{"formula": "ZrV₂B₂", "sg": "No. 139", "xc": "r2SCAN meta-GGA", "unit cell volume (Z = 2) [Å³]": 116.4}
{"formula": "TcPd₉CAs", "sg": "No. 25", "xc": "r2SCAN meta-GGA", "cell volume V (12 atoms) [Å³]": 177.8}
{"formula": "Sr₂MnAlO₅", "sg": "No. 46", "xc": "r2SCAN meta-GGA", "unit cell volume [Å³]": 469.4, "number of atoms in the cell": 36}
{"formula": "SnZn₂O₃", "sg": "No. 156", "xc": "MACE-MPA-0 (machine-learned potential)", "cell volume V (Z = 1) [Å³]": 85.83}
{"formula": "SrMn₂As₂", "sg": "No. 139", "xc": "r²SCAN+rVV10", "volume of the conventional unit cell (10 atoms) [Å³]": 214.2}
{"formula": "NbWO2Cl4", "sg": "C2/m", "xc": "r²SCAN+rVV10", "cell volume V (32 atoms) [Å³]": 622.1}
{"formula": "Ba₃B₆SnGeO₁₆", "sg": "No. 1", "xc": "DFT (PBE)", "cell volume (27 atoms) [Å³]": 347.0}
{"formula": "B1 titanium monocarbide", "xc": "r2SCAN meta-GGA", "unit-cell volume [Å³]": 81.33, "number of formula units Z": 4, "volume per atom [Å³]": 10.17}
{"formula": "MgMnNi₂N", "sg": "No. 123", "xc": "r2SCAN meta-GGA", "cell volume (Z = 1) [Å³]": 57.84, "volume per atom [Å³]": 11.57}
{"formula": "MnCo", "sg": "No. 187", "xc": "r2SCAN meta-GGA", "volume of the unit cell (2 atoms) [Å³]": 20.20, "volume per atom [Å³]": 10.10}
{"formula": "SnNb₂GaSb₂", "sg": "No. 115", "xc": "DFT-LDA", "conventional cell volume (6 atoms) [Å³]": 117.2}
{"formula": "Zr₃Ti₃Ge₂Si", "sg": "No. 189", "xc": "r2SCAN meta-GGA", "volume of the unit cell [Å³]": 161.5, "number of atoms in the cell": 9}